Calculated properties

Within r²SCAN, Ca2Cu3Ge [P6_3/mmc] is found to have a states at the Fermi level per eV per atom of its element (Ca 3d) of 0.56, a states at the Fermi level per eV per atom of its element (Cu 3d) of 0.10, a states at the Fermi level per eV per atom of its element (Ge 4s) of 0.028 and a states at the Fermi level per eV per atom of its element (Ge 4p) of 0.37.
Within r²SCAN, CaMg2Si2 [I4/mmm] is found to have a states at the Fermi level per eV per atom of its element (Ca 3d) of 0.27 and a states at the Fermi level per eV per atom of its element (Si 3p) of 0.32.